First-principles data

We ran WC on the strontium silver sulfide SrAg$_2$S$_2$ in #141 (remark: doubtful: it includes the strain energy of another functional's geometry) and found that its formation energy is -0.89 eV per atom.

When DyAl$_3$B$_4$O$_{12}$ in #155 is calculated with DFT-r2SCAN, the strongest Raman line is 1023 cm-1, the strongest Raman line percent of area is 28, the strongest Raman line efficiency is 11 ×10⁻⁹ per cm per sr, the total Raman efficiency is 40 ×10⁻⁹ per cm per sr and the mean electronic permittivity is 3.08.

When BaFeGa3 in Pm-3m is calculated with DFT-r2SCAN, the largest spin moment within a sphere is 1.88 μB.

We ran MACE-MPA-0 (machine-learned potential) on intermetallic Ti$_7$Ni in #139 and found that its shear modulus (Hill average) is 27.37 GPa, its Young's modulus (Hill average) is 76.02 GPa, its elastic constant C11 is 151.4 GPa, its elastic constant C12 is 93.26 GPa, its elastic constant C13 is 102.2 GPa and its elastic constant C33 is 127.5 GPa.